compound  symmetry  functional  remark  M_tot per f.u. [μ_B]
TiMnCoPd  #216  DFT-r2SCAN  -  5.83
CaInVF6  #149  r2SCAN+rVV10  -  2.00
Y16TaMo15O48  P-1  r2SCAN+U  -  1.00
Nb2VCo6Ni3  P63mc  DFT-PBE  another spin order may be lower  7.69
PaAuHg2  #225  DFT-r2SCAN  -  0.00
Mn2GeSi  #4  DFT-r2SCAN  -  4.26
Cu2ZnPtO4  #65  r2SCAN+U  -  0.00
AlNb(CN2)4  #13  r2SCAN+D4  -  0.00
Mg3CdZn2Te6  Cm  r2SCAN+rVV10  -  0.00
Li2PbCl6  R3  r2SCAN+rVV10  -  0.00
chalcopyrite MgSnAs2  -  HSE06+D3  -  0.00
Ta3Ru4Rh2B6  P1  DFT-r2SCAN  -  0.00
PH4Cl3  #2  r2SCAN+D4  -  0.00
VCrIr6  #123  DFT (LDA)  another spin order may be lower  1.36
IrNi4  #87  DFT-HSE06  -  4.23
cubic antiperovskite Mg3PN  -  DFT-r2SCAN  -  0.00
BaLa2CoO5  #127  DFT-r2SCAN  -  1.00
haydeeite (Cu3Mg(OH)6Cl2)  -  revPBE+D3  in its own antiferromagnetic order  0.00
NaNiFeO4  #10  DFT-r2SCAN  the magnetic order is undecided  3.00
CsKZrF6  #216  r2SCAN0  -  0.00
CsNbO3  C2/m  DFT-r2SCAN  -  0.00
LaY2Zr6N9  #139  DFT-r2SCAN  -  0.00
orthorhombic copper germanate  -  PBEsol+D3(BJ)  not the ground state  0.89
BaMg2CoH8  #164  r2SCAN+rVV10  -  0.00